Within r2SCAN+rVV10, ZnGaAlGeP4 (space group I-4) is found to have a total magnetic moment of 0.00 μB per formula unit.
Ga3AlO6 (space group Pna21) was studied in r2SCAN, where its total magnetic moment equals 0.00 μB per formula unit.
Co3Au5 (space group P4mm) was studied in r2SCAN (remark: another spin order may be lower), where its total magnetic moment equals 5.88 μB/formula unit.
UNI (space group P4/nmm) was studied in HSE06+D3(BJ), where its magnetic moment equals 2.00 μB/formula unit.
TiPt5Hg2 (space group I4/mmm) was studied in r2SCAN, where its net magnetic moment equals 0.00 μB/formula unit.
Ti2SnO6 (space group P42/mnm) was studied in r2SCANh, where its total magnetic moment equals 0.00 μB per formula unit.
CoMnF6 (space group R-3) was studied in HSE06, where its total magnetic moment equals 6.0 μB per formula unit.
Within PBEsol, Na6CuS4 (space group P63mc) (remark: another spin order may be lower) is found to have a magnetic moment per formula unit of 0.87 μB.
Within mBEEF, TiCo8 (space group I4/mmm) (remark: doubtful) is found to have a magnetic moment of 12.07 μB/formula unit.
Within TM, Cu2RuBr6 (space group R-3) (remark: another spin order may be lower) is found to have a M_tot per f.u. of 2.00 μB.
Within r2SCAN+U, RbTl3Cu4O4 (space group Cm) is found to have a magnetic moment per formula unit of 0.00 μB.
Mn2Ni9In (space group P4/mmm) was studied in r2SCAN, where its net magnetic moment equals 12.04 μB per formula unit.
Within r2SCAN0, Ba2LaRuO6 (space group R-3) (remark: other calculations of this phase find no net moment) is found to have a magnetic moment of 3.0 μB/formula unit.
Within r2SCAN, K2Cr2Ga2O7 (space group P-3m1) is found to have a magnetic moment of 0.00 μB/formula unit.
WMnCrAl (space group F-43m) was studied in HSE06, where its magnetic moment equals 5.56 μB per formula unit.
Mo3C2H (space group P63/mmc) was studied in PBEsol, where its M_tot per f.u. equals 0.00 μB.
Pd2Sn3Sb (space group P-4m2) was studied in r2SCAN, where its total magnetic moment equals 0.00 μB per formula unit.
Within r2SCAN, CoRh5 (space group P2/m) is found to have a magnetic moment of 0.00 μB/formula unit.
La3Pt2Si (space group Cmcm) was studied in r2SCAN, where its magnetic moment equals 0.00 μB per formula unit.
Within LDA, CrNbO2S2 (space group Cmmm) (remark: another spin order may be lower) is found to have a magnetic moment of 2.72 μB per formula unit.
Pb4SnSe5 (space group R-3m) was studied in r2SCAN+rVV10, where its magnetic moment equals 0.00 μB per formula unit.
Within r2SCAN, AlOsO4 (space group Cmmm) is found to have a net moment per formula unit of 0.00 μB.
Within r2SCAN+rVV10, Ca2La3Ge3 (space group P63/mcm) is found to have a total spin moment of 0.95 μB/formula unit.
Re2PCl13 (space group P21/m) was studied in r2SCAN+rVV10, where its M_tot per f.u. equals 0.00 μB.